{"formula": "In5Ru2Y4", "sg": "P2/m, no. 10", "xc": "DFT (r2SCAN)", "bulk modulus B [GPa]": 62}
{"formula": "RuLaCa2C4", "sg": "C2/m, no. 12", "xc": "DFT (r2SCAN)", "colour parameter L*": 69, "redness (a*)": -4, "colour coordinate b*": -1, "CIELAB chroma C*": 4}
{"formula": "Ga5PAs4", "sg": "I-4m2, no. 119", "case": "(001) in-plane biaxial strain of +0.8%", "xc": "hybrid DFT (HSE06)", "lowest optical phonon frequency at Γ (imaginary shown as negative) [cm-1]": 65.60}
{"formula": "C10H8CuN2O6V2", "sg": "P-1, no. 2", "xc": "r²SCAN+rVV10", "paramagnetic Curie temperature θ_p [K]": -0.27}
{"formula": "Ti3Al(10-10)/InS(010) junction", "xc": "r²SCAN+rVV10", "remark": "this method failed a lab check: work of separation", "separation work [J/m2]": 3.11}
{"formula": "Sn2SrBaSe4", "sg": "P2/m, no. 10", "xc": "PET-MAD-S 1.6 (machine-learned potential)", "volume per atom [Å³ per atom]": 31}
{"formula": "Na2Cu2CrTe4", "sg": "C2/m", "xc": "DFT (r2SCAN)", "minimum copper–tellurium bond distance d_min [angstrom]": 2.60, "minimum chromium–tellurium bond distance d_min [angstrom]": 2.78, "minimum sodium–tellurium bond distance d_min [angstrom]": 3.23}
{"formula": "Pd3Au4Zn2", "sg": "Immm", "xc": "DFT (r2SCAN)", "Fermi-level DOS including spin-orbit effects [per eV per atom]": 0.31}